Computed values

formula & symmetry & experiment & theory & remark & result \\
\hline
TiN(100) (Fm$\bar{3}$m)/YAlO$_{3}$(001) (Pnma) & - & - & r2SCAN+rVV10 & this method failed a lab check: work of separation & work of separation 1.45 J/m² \\
Li2PbI4 & C2/m & - & GGA-PBEsol & without LO-TO splitting & top optical phonon 307 cm⁻¹ \\
dibarium silicide & Fm$\bar{3}$m, #225 & - & r²SCAN & - & elastic constant (C11) 50.6 GPa; elastic constant (C12) 8.5 GPa; elastic constant (C44) 8.3 GPa \\
FeNi$_{3}$(111) (Pm$\bar{3}$m)/TaNi$_{3}$(001) (Pmmn) & - & - & r2SCAN+rVV10 & - & work of separation 4.78 J/m²; shortest distance across 2.36 Å; contact potential 0.203 eV \\
BiNi$_{2}$Sc$_{5}$ & I4/mcm, #140 & - & r²SCAN & - & electrons per atom (filled shells, Sc 3d) 1.9; band centre from the Fermi level (filled shells, Sc 3d) -1.56 eV; electrons per atom (filled shells, Ni 3d) 8.8; band centre from the Fermi level (filled shells, Ni 3d) -2.13 eV; electrons per atom (filled shells, Bi 6s) 1.7; band centre from the Fermi level (filled shells, Bi 6s) -11.60 eV \\
Pd$_{2}$LaGeP & I4mm, #107 & - & HSE & - & calculated band gap 0.00 eV \\
ZrCl2 & P63/mmc & - & r2SCAN+D4 & - & net moment 0.00 μB per atom \\
SnHf$_{2}$In$_{4}$O$_{12}$ & P1, #1 & - & r2SCAN+rVV10 & - & calculated band gap 2.72 eV \\
Pd3PtAs2 & Cmc21 & - & r²SCAN & - & plasma frequency 2.87 eV; rms Fermi velocity 4.04 ×10⁵ m/s; resistivity times mean free path 25.3 ×10⁻¹⁶ Ω m²; lowest plasma frequency 2.65 eV; highest plasma frequency 3.00 eV; resistivity times mean free path along best axis 23.1 ×10⁻¹⁶ Ω m² \\
GaDyTl$_{2}$I$_{6}$ & R3, #146 & - & r2SCAN+rVV10 & - & nearest neighbours (Dy–I) 3.00 Å; nearest neighbours (Ga–I) 3.17 Å; nearest neighbours (Tl–I) 3.47 Å \\
gadolinium aluminate perovskite & Pnma, #62 & formation enthalpy -1785 kJ/mol (perovskite, 298 K) & r²SCAN & - & energy of formation -3.58 eV per atom \\
MoS$_{2}$(0001) (R3m)/GaS(0001) (P6$_{3}$/mmc) & - & - & r2SCAN+rVV10 & - & work of separation 0.268 J/m²; shortest distance across 3.44 Å; interface dipole 0.0706 eV \\